{"compound": "Na2ZnSiO4", "space_group": "Pc", "system": "at 300 K", "method": "r²SCAN", "median MFP of heat-carrying phonons [nm]": 54, "median speed of heat-carrying phonons [km/s]": 3.3, "median heat-carrier lifetime [ps]": 14}
{"compound": "K3MoO7P", "space_group": "C2/m, No. 12", "system": "at T = 300 K", "method": "r²SCAN", "median MFP of heat-carrying phonons [nm]": 5.5, "median speed of heat-carrying phonons [km/s]": 2.3, "median heat-carrier lifetime [ps]": 2.3}
{"compound": "MgBeO2 (magnesium beryllium oxide)", "space_group": "Pna2_1, No. 33", "system": "at T = 600 K", "method": "r²SCAN", "median MFP of heat-carrying phonons [nm]": 20, "median speed of heat-carrying phonons [km/s]": 4.7, "median heat-carrier lifetime [ps]": 4.0}
{"compound": "ordered Mg0.5Cd0.5SnAs2", "space_group": "I-4, No. 82", "system": "at T = 600 K", "method": "r2SCAN+rVV10", "median MFP of heat-carrying phonons [nm]": 93, "median speed of heat-carrying phonons [km/s]": 2.1, "median heat-carrier lifetime [ps]": 40}
{"compound": "zinc germanium nitride", "space_group": "P2_1/c, No. 14", "system": "at T = 300 K", "method": "r²SCAN", "median MFP of heat-carrying phonons [nm]": 370, "median speed of heat-carrying phonons [km/s]": 3.5, "median heat-carrier lifetime [ps]": 86}
{"compound": "X2-Er2SiO5", "space_group": "C2/c", "system": "at 300 K", "method": "r²SCAN", "median MFP of heat-carrying phonons [nm]": 34, "median speed of heat-carrying phonons [km/s]": 2.5, "median heat-carrier lifetime [ps]": 13}
{"compound": "sodium gallate", "space_group": "R-3m, No. 166", "system": "at T = 600 K", "method": "r²SCAN", "median MFP of heat-carrying phonons [nm]": 8.3, "median speed of heat-carrying phonons [km/s]": 3.9, "median heat-carrier lifetime [ps]": 1.9}
{"compound": "SnCdCu2Te3S", "space_group": "Cm, No. 8", "system": "at T = 300 K", "method": "r2SCAN+rVV10", "median MFP of heat-carrying phonons [nm]": 92, "median speed of heat-carrying phonons [km/s]": 1.8, "median heat-carrier lifetime [ps]": 49}
{"compound": "magnesium orthotellurate", "space_group": "R-3, No. 148", "system": "at T = 600 K", "method": "r²SCAN", "median MFP of heat-carrying phonons [nm]": 18, "median speed of heat-carrying phonons [km/s]": 4.1, "median heat-carrier lifetime [ps]": 3.9}
{"compound": "I-copper(I) tetrathiomolybdate", "system": "at T = 600 K", "method": "r2SCAN+rVV10", "median MFP of heat-carrying phonons [nm]": 17, "median speed of heat-carrying phonons [km/s]": 2.4, "median heat-carrier lifetime [ps]": 6.6}
{"compound": "BiAlO3 (bismuth aluminum oxide)", "space_group": "Pcca, No. 54", "system": "at T = 300 K", "method": "r²SCAN", "median MFP of heat-carrying phonons [nm]": 19, "median speed of heat-carrying phonons [km/s]": 2.3, "median heat-carrier lifetime [ps]": 9.7}
{"compound": "SrTeS3", "space_group": "Pna21", "system": "at 300 K", "method": "r2SCAN+rVV10", "median MFP of heat-carrying phonons [nm]": 7.1, "median speed of heat-carrying phonons [km/s]": 1.6, "median heat-carrier lifetime [ps]": 3.4}
{"compound": "L1₁-ordered CuPt", "system": "at T = 300 K", "method": "r²SCAN", "median MFP of heat-carrying phonons [nm]": 12, "median speed of heat-carrying phonons [km/s]": 2.1, "median heat-carrier lifetime [ps]": 4.7}
{"compound": "Ge4Se3S", "space_group": "P-1", "system": "at 300 K", "method": "r2SCAN+rVV10", "median MFP of heat-carrying phonons [nm]": 36, "median speed of heat-carrying phonons [km/s]": 1.8, "median heat-carrier lifetime [ps]": 18}
{"compound": "Mo2CrSe4S2", "space_group": "Pc, No. 7", "system": "at T = 600 K", "method": "r2SCAN+rVV10", "median MFP of heat-carrying phonons [nm]": 62, "median speed of heat-carrying phonons [km/s]": 3.0, "median heat-carrier lifetime [ps]": 14}
{"compound": "Ba2BiMnS5 (barium bismuth manganese sulfide)", "space_group": "Cmc2_1, No. 36", "system": "at T = 300 K", "method": "r2SCAN+rVV10", "median MFP of heat-carrying phonons [nm]": 15, "median speed of heat-carrying phonons [km/s]": 1.6, "median heat-carrier lifetime [ps]": 7.9}
{"compound": "Ba3GdRe2O9 (barium gadolinium rhenium oxide)", "space_group": "P6_3/mmc, No. 194", "system": "at T = 300 K", "method": "r²SCAN", "median MFP of heat-carrying phonons [nm]": 11, "median speed of heat-carrying phonons [km/s]": 2.2, "median heat-carrier lifetime [ps]": 4.6}
{"compound": "ThSe2", "space_group": "Pnma", "system": "at 600 K", "method": "r2SCAN+rVV10", "median MFP of heat-carrying phonons [nm]": 6.9, "median speed of heat-carrying phonons [km/s]": 1.8, "median heat-carrier lifetime [ps]": 3.9}
{"compound": "CdCu2GeSe2S2", "space_group": "C2, No. 5", "system": "at T = 300 K", "method": "r²SCAN", "median MFP of heat-carrying phonons [nm]": 140, "median speed of heat-carrying phonons [km/s]": 2.3, "median heat-carrier lifetime [ps]": 53}
{"compound": "LiErO2 (lithium erbium oxide)", "space_group": "P2_1/c, No. 14", "system": "at T = 600 K", "method": "r²SCAN", "median MFP of heat-carrying phonons [nm]": 17, "median speed of heat-carrying phonons [km/s]": 2.7, "median heat-carrier lifetime [ps]": 5.5}
{"compound": "Ca11C2N10", "space_group": "P4_2/mnm, No. 136", "system": "at T = 300 K", "method": "r²SCAN", "median MFP of heat-carrying phonons [nm]": 3.5, "median speed of heat-carrying phonons [km/s]": 2.6}
{"compound": "ordered Ba0.5Sr1.5Ge", "space_group": "Pmc2_1, No. 26", "system": "at T = 600 K", "method": "r²SCAN", "median MFP of heat-carrying phonons [nm]": 4.3, "median speed of heat-carrying phonons [km/s]": 1.6, "median heat-carrier lifetime [ps]": 2.7}
{"compound": "strontium gallate", "space_group": "P2_1/c, No. 14", "system": "at T = 300 K", "method": "r²SCAN", "median MFP of heat-carrying phonons [nm]": 16, "median speed of heat-carrying phonons [km/s]": 2.4, "median heat-carrier lifetime [ps]": 6.7}
{"compound": "Ba4Ta2WO12 (barium tantalum tungsten oxide)", "space_group": "R3m, No. 160", "system": "at T = 300 K", "method": "r²SCAN", "median MFP of heat-carrying phonons [nm]": 16, "median speed of heat-carrying phonons [km/s]": 2.5, "median heat-carrier lifetime [ps]": 6.7}
{"compound": "A-site-ordered perovskite Fe4Cu3ErO12", "system": "at T = 300 K", "method": "r2SCAN+U", "median MFP of heat-carrying phonons [nm]": 1.5, "median speed of heat-carrying phonons [km/s]": 2.2, "median heat-carrier lifetime [ps]": 0.70}
{"compound": "YCuW2O8 (yttrium copper tungsten oxide)", "space_group": "P2/c, No. 13", "system": "at T = 300 K", "method": "r²SCAN", "median MFP of heat-carrying phonons [nm]": 4.3, "median speed of heat-carrying phonons [km/s]": 2.0, "median heat-carrier lifetime [ps]": 2.6}
{"compound": "NaScGe2O6", "space_group": "C2/c", "system": "at 600 K", "method": "r²SCAN", "median MFP of heat-carrying phonons [nm]": 3.9, "median speed of heat-carrying phonons [km/s]": 3.0, "median heat-carrier lifetime [ps]": 1.3}
{"compound": "K2B2Se7", "space_group": "C2/c", "system": "at 600 K", "method": "r2SCAN+rVV10", "median MFP of heat-carrying phonons [nm]": 9.5, "median speed of heat-carrying phonons [km/s]": 1.5, "median heat-carrier lifetime [ps]": 5.4}
{"compound": "La3AsO3", "space_group": "C2/m, No. 12", "system": "at T = 300 K", "method": "r²SCAN", "median MFP of heat-carrying phonons [nm]": 15, "median speed of heat-carrying phonons [km/s]": 2.0, "median heat-carrier lifetime [ps]": 7.2}
{"compound": "MnP2O7", "space_group": "P-1, No. 2", "system": "at T = 300 K", "method": "r2SCAN+U", "median MFP of heat-carrying phonons [nm]": 23, "median speed of heat-carrying phonons [km/s]": 3.6, "median heat-carrier lifetime [ps]": 6.8}
{"compound": "Cu2HgGeSe2S2", "space_group": "C2", "system": "at 300 K", "method": "r²SCAN", "median MFP of heat-carrying phonons [nm]": 56, "median speed of heat-carrying phonons [km/s]": 1.9, "median heat-carrier lifetime [ps]": 31}
{"compound": "LiAuS", "space_group": "Fddd", "system": "at 300 K", "method": "r²SCAN", "median MFP of heat-carrying phonons [nm]": 13, "median speed of heat-carrying phonons [km/s]": 1.3, "median heat-carrier lifetime [ps]": 12}